First-principles data

With r2SCAN, we obtain for triiron aluminide (space group Pm-3n, no. 223) a conventional cell volume (8 atoms) of 98.32 Å³ and a volume per atom of 12.29 Å³.
With MS-B86bl, we obtain for ScZrRuPt (space group F-43m) a unit-cell volume of 280.4 Å³ and a number of atoms in the cell of 16.
Calculations on cadmium metaborate (space group Cccm, no. 66) with r2SCAN+D3(BJ)-ATM yield a volume of the conventional unit cell of 260.7 Å³, a number of formula units Z of 4 and a volume per atom of 9.309 Å³.
With r2SCAN+D3(BJ), we obtain for zinc-blende indium monophosphide a unit cell volume of 202.6 Å³ and a number of formula units Z of 4.
With LDA, we obtain for Co3Cr (space group Pm-3m, no. 221) a cell volume V (4 atoms) of 39.59 Å³.
Calculations on molybdenum mononitride (space group P63/mmc, no. 194) with PBEsol yield a volume of the unit cell of 78.30 Å³, a number of atoms in the cell of 8 and a volume per atom of 9.788 Å³.
With PBEsol, we obtain for UAgF6 (space group P42/m, no. 84) a cell volume (Z = 2) of 237.0 Å³.
Calculations on BiTiO3 (space group Pm-3m) with revTPSS yield a cell volume V of 61.34 Å³, a number of formula units Z of 1 and a volume per atom of 12.27 Å³.